First-principles data

- rutile SnO2 (P4_2/mnm), Nb–N complex (NbSn–NO): hybrid DFT (HSE06) binding energy for Fermi level in the middle of the gap (> 0 is attractive) -0.13 eV, binding energy for Fermi level at the conduction band minimum (> 0 is attractive) 0.94 eV, binding energy for neutral defects (> 0 is attractive) 1.29 eV
- monoclinic ZrO2 (P21/c), Ga on Zr's site next to Y on Zr's site: hybrid DFT (HSE06) (remark: the host may rearrange around Ga_Zr–Y_Zr(0); the host may rearrange around Ga_Zr(+1)) binding energy for (Ga_Zr–Y_Zr)^0 from Ga_Zr^+1 + Y_Zr^-1 (> 0 is attractive) 1.66 eV
- monoclinic HfO2 (P2_1/c), W–C complex (WHf–CO): hybrid DFT (HSE06) (remark: C_O–W_Hf(+5) has rearranged away from the named sites; C_O–W_Hf can rearrange into a lower defect) binding energy for (C_O–W_Hf)^+5 from C_O^+3 + W_Hf^+2 (> 0 is attractive) -0.26 eV
- ordered Hf0.5Zr0.5O2 (Pc), Y–Y complex (YZr–YZr), alloy in an ordered configuration: PBE0 binding energy for (Y_Zr–Y_Zr)^0 from Y_Zr^0 + Y_Zr^0 (> 0 is attractive) 0.74 eV, binding energy for (Y_Zr–Y_Zr)^-2 from Y_Zr^-1 + Y_Zr^-1 (> 0 is attractive) -0.17 eV
- zinc-blende ZnSe (F-43m), Cl–Cl complex (ClSe–ClSe): hybrid DFT (HSE06) binding energy for Fermi level at the valence band maximum (> 0 is attractive) -0.37 eV, binding energy for Fermi level in the middle of the gap (> 0 is attractive) -0.37 eV
- monoclinic Ga2O3, O–F complex (O_i–F_O): DFT (r2SCAN) (remark: the host may rearrange around F_O–O_i(+2)) binding energy for (F_O–O_i)^+2 from F_O^+1 + O_i^+1 (> 0 is attractive) -0.19 eV
- Si2N2O (Cmc21), F on O's site next to P on Si's site: hybrid DFT (HSE06) binding energy for (F_O–P_Si)^+2 from F_O^+1 + P_Si^+1 (> 0 is attractive) -1.30 eV, binding energy for (F_O–P_Si)^0 from F_O^-1 + P_Si^+1 (> 0 is attractive) 2.17 eV, binding energy for (F_O–P_Si)^-2 from F_O^-1 + P_Si^-1 (> 0 is attractive) 1.01 eV
- alpha-Al2O3 (R-3c), Ge–C complex (GeAl–CAl): DFT (r2SCAN) (remark: C_Al–Ge_Al(-2) has rearranged away from the named sites; the host may rearrange around C_Al–Ge_Al(-2)) binding energy for (C_Al–Ge_Al)^-2 from C_Al^-1 + Ge_Al^-1 (> 0 is attractive) 1.95 eV